Simulation summary

r²SCAN run on Al₂HfN₂Ti₂ (space group P3̄m1) finished: bulk modulus B0 = 159 GPa
LDA run on MgZnSe2 (space group P-6m2) finished: bulk modulus B0 = 63 GPa
r²SCAN run on FeP₂SrV (space group I4̄m2) (remark: doubtful) finished: bulk modulus B0 = 72 GPa
r²SCAN run on B₂Co₅W₃ (space group Cmmm) finished: bulk modulus B0 = 284 GPa
r2SCAN+rVV10 run on B1 baria finished: bulk modulus B0 = 79 GPa; vs measured: bulk modulus 74.06 GPa (298 K, isothermal)
r²SCAN run on Ca₄InZn₂ (space group R3̄m) finished: bulk modulus B0 = 27 GPa
PBEsol run on AlIr₂SiSr₂ (space group P4mm) finished: bulk modulus B0 = 50 GPa
r²SCAN run on Mg₇Zn₅ (space group C2/m) finished: bulk modulus B0 = 52 GPa